GAM run on HfPd3Zn2 in P4/mmm finished: electronic DOS in a window of about ±0.2 eV centered on the Fermi energy = 0.642 states/eV per atom
LDA run on hexagonal HfTi2 in P6/mmm finished: electronic DOS in a window of about ±0.2 eV centered on the Fermi energy = 0.897 states/eV per atom, mean Fermi velocity ⟨vF⟩ = 2.865 10⁵ m/s, direction-averaged Drude plasma frequency = 3.684 eV, intraband plasma frequency ωp (E ∥ ab) = 3.825 eV, c-axis Drude plasma frequency = 3.384 eV, direction-averaged ρλ = 12.40 10⁻¹⁶ Ω m²
r2SCAN run on rhombohedral Co5Pd3 in R3m, at a pressure of 5 GPa finished: electronic DOS in a window of about ±0.2 eV centered on the Fermi energy = 0.818 states/eV per atom, spin polarisation in the vicinity of the Fermi level = -65.37 %, highest spin magnetic moment among all atomic sites = 2.139 μB
PBEsol run on monoclinic CoNi4 in C2/m finished: electronic DOS in a window of about ±0.2 eV centered on the Fermi energy = 1.298 states/eV per atom, spin polarisation in the vicinity of the Fermi level = -75.54 %, highest spin magnetic moment among all atomic sites = 1.693 μB